1. GaCu2TbSr2O7 [Ima2]: r2SCAN shifted to the HSE06 gap static refractive index n(0) 2.11, high-frequency dielectric constant ε_∞ 4.45, n at 589 nm 2.23, birefringence Δn at long wavelengths 0.314, birefringence Δn at 589 nm 0.440, constringence 9.9
2. CuIn6Sb2 [P-6]: DFT-r2SCAN DOS near E_F (about ±0.4 eV) 0.429 states/eV per atom, total energy minus that of the P-62m configuration in which 50% of pairs are unlike 21.75 meV atom⁻¹
3. cubic TiS2 [Fd-3m]: PET-OMat-S (machine-learned potential) (remark: without LO-TO splitting) maximum zone-center phonon frequency (no LO-TO splitting) 355 cm-1
4. ordered Hf0.25Zr0.75Bi [Pmmn]: r2SCAN+rVV10 average interband dielectric loss factor ε″ over the 800–2500 nm band 18
5. SnPt7Sb2 [I4/mmm]: DFT-r2SCAN principal EFG component V_zz at the Sn site 1.79 ×10²¹ V/m², η_Q(Sn) 0.00, principal EFG component V_zz at the Sb site -5.18 ×10²¹ V/m², η_Q(Sb) 0.00, size of the Sb NMR quadrupolar coupling C_Q 68.1 MHz, highest nuclear quadrupole resonance frequency of antimony 20.4 MHz
6. ScCo4Si2 [P42/mnm]: DFT-r2SCAN ε_2^inter(3 eV) 10, ε_2^inter(5 eV) 8.5
7. Nb2Se9 [P-1]: DFT-r2SCAN (∂E_g/∂T)_V at 300 K -1.08 meV/K, constant-volume zero-point band-gap renormalisation -143 meV, constant-volume vibrational band-gap renormalisation at 300 K -377 meV
8. zinc-blende AlP: diffusion Monte Carlo on cohesion (with LDA's fixed nodes) cohesive energy E_coh from diffusion quantum Monte Carlo 4.17 eV/atom [measured: cohesive energy 198 kcal/mol]